Calculated properties

BaIr2Al2 (space group P4/nmm)
functional: DFT (r2SCAN)
mean atomic volume: 20.1 Å3/atom

lanthanum osmium silicide LaOs<sub>2</sub>Si<sub>2</sub> (space group No. 139)
functional: DFT (r2SCAN)
bulk modulus B<sub>0</sub>: 139 GPa